With HSE06, with r²SCAN's spin-orbit correction, we obtain for NaCl-type BaPo (wavelength: 500, thickness: 2000, diameter: 50, bias: 3, gap: HSE06, bands: semilocal) a theoretical band gap energy E_g of the photodiode material of 1.34 eV.
Calculations on SrAu₂GeSe₄ (I222) with HSE06, with r²SCAN's spin-orbit correction yield a theoretical band gap energy E_g of the photodiode material of 1.11 eV.